Calculated properties

When Sc3Al2InN6 (No. 25) is calculated with r2SCAN meta-GGA, the volume of the unit cell is 128.1 Å³ and the number of atoms in the cell is 12. When SnGeSi4O12 (No. 21) is calculated with rigid-ion Morse (force field), the volume of the unit cell is 568.7 Å³ and the number of formula units Z is 2. When Hg3SiF6 (R-3) is calculated with optB86b-vdW, the volume of the unit cell (hexagonal axes, Z = 3) is 495.3 Å³. We ran PET-OMat-S (machine-learned potential) on MgIn2S2Te2 (C2) and found that its volume of the unit cell is 442.1 Å³, its number of formula units Z is 2 and its volume per atom is 31.58 Å³. When AlTa7N8 (Fm-3m) is calculated with r2SCAN meta-GGA, the volume of the unit cell (64 atoms) is 663.7 Å³ and the volume per atom is 10.37 Å³. When Mg16Cr7N24Se (No. 6) is calculated with r2SCAN meta-GGA, the volume of the unit cell is 566.4 Å³ and the number of formula units Z is 1. We ran r²SCAN+rVV10 on Zr3Se2S (P-62m) and found that its volume of the unit cell is 115.4 Å³, its number of atoms in the cell is 6 and its volume per atom is 19.24 Å³. When Li2In2Se3S (No. 5) is calculated with r²SCAN+rVV10, the volume of the unit cell is 399.0 Å³, the number of formula units Z is 2 and the volume per atom is 24.94 Å³. When CdFeCoO4 (No. 74) is calculated with PBE+U, the volume of the unit cell is 322.8 Å³, the number of atoms in the cell is 28 and the volume per atom is 11.53 Å³. When Sr2FeGaAsO3 (P4/nmm) is calculated with GGA-PBEsol, the volume of the unit cell (Z = 2) is 234.7 Å³. When Cs3B2V3O12 (No. 189) is calculated with PBE+U, the volume of the unit cell (20 atoms) is 257.6 Å³. When Zn(NH2)2 (I-42d) is calculated with HSE06 hybrid DFT, the volume of the unit cell is 287.8 Å³ and the number of atoms in the cell is 28. We ran GGA-PBEsol on Y2O2Te (I4/mmm) and found that its volume of the unit cell is 186.1 Å³ and its number of formula units Z is 2. When Zr8Co6PdPt (No. 10) is calculated with SevenNet-l3i5 (machine-learned potential) (remark: doubtful: it relaxed to a cell whose proportions differ from the given one's by over 8%), the volume of the unit cell is 272.3 Å³ and the number of atoms in the cell is 16. When CaMn2PdO6 (No. 65) is calculated with r²SCAN+U, the volume of the unit cell (Z = 2) is 214.0 Å³ and the volume per atom is 10.70 Å³. We ran r2SCAN meta-GGA on Li2BaP2 (No. 139) and found that its volume of the unit cell (Z = 2) is 199.1 Å³. We ran r2SCAN meta-GGA on Mn2CoSi3 (No. 65) (remark: not the ground state) and found that its volume of the unit cell is 160.5 Å³ and its number of atoms in the cell is 12. When Co2Cu2Ni3 (No. 8) is calculated with SevenNet-l3i5 (machine-learned potential), the volume of the unit cell is 154.0 Å³ and the number of atoms in the cell is 14. When Ra2MnO4 (No. 42) is calculated with r²SCAN+rVV10, the volume of the unit cell is 435.7 Å³, the number of atoms in the cell is 28 and the volume per atom is 15.56 Å³. We ran MACE-MPA-0 (machine-learned potential) on dimolybdenum nitride (No. 166) and found that its volume of the unit cell (hexagonal axes) is 106.7 Å³ and its number of formula units Z is 3. We ran r2SCAN meta-GGA on α-molybdenum disilicide and found that its volume of the unit cell is 80.15 Å³ and its number of formula units Z is 2. When Co2Fe2PdPtNi2 (No. 10) is calculated with EAM (force field), the volume of the unit cell (8 atoms) is 95.95 Å³. We ran GGA-PBE on TaVS5 (I4mm) and found that its volume of the unit cell is 446.5 Å³ and its number of formula units Z is 2. When La2InO2 (No. 139) is calculated with r2SCAN meta-GGA, the volume of the unit cell is 237.8 Å³ and the number of formula units Z is 2. When Nd2ZnGa (P4/mmm) is calculated with r2SCAN meta-GGA, the volume of the unit cell (4 atoms) is 100.2 Å³. We ran r2SCAN meta-GGA on Cd2ZnSe3 (No. 44) and found that its volume of the unit cell (Z = 2) is 319.7 Å³. We ran r²SCAN+rVV10 on MgGeSb2O8 (No. 12) and found that its volume of the unit cell (Z = 2) is 292.0 Å³. When MgIn2SiSe6 (No. 148) is calculated with r2SCAN meta-GGA, the volume of the unit cell (hexagonal axes, 30 atoms) is 701.4 Å³ and the volume per atom is 23.38 Å³. When TiAu4Al (Cmmm) is calculated with EAM (force field), the volume of the unit cell is 211.9 Å³ and the number of atoms in the cell is 12. When AlGaN2 (Cm) is calculated with PET-OMAD-S (machine-learned potential), the volume of the unit cell is 174.8 Å³ and the number of formula units Z is 4. When AgNi3O4 (Cmmm) is calculated with r²SCAN+U, the volume of the unit cell is 158.7 Å³ and the number of formula units Z is 2. We ran r2SCAN meta-GGA on LuBi2O4I (No. 123) and found that its volume of the unit cell is 145.4 Å³ and its number of formula units Z is 1.